Crystal & Space group & Functional & Remark & Formation energy from the elements [eV per atom] \\
\hline
Hf1 S8 Ti2 V1 & P3m1, no. 156 & r²SCAN & doubtful: it includes the strain energy of another functional's geometry & -1.44 \\
CaIrNiP2 & I-4m2 & r²SCAN & - & -0.85 \\